Calculated properties

Hf2RuPdP2 in Ama2 by r2SCANh (remark: doubtful: it includes the strain energy of another functional's geometry) → energy difference ΔE with respect to the I-42d ordered configuration 5.736 meV per atom